[PET-OMAD-S (machine-learned potential)] wurtzite cadmium telluride [P63mc]: cell volume (Z = 2) = 137.1 Å³, volume per atom = 34.27 Å³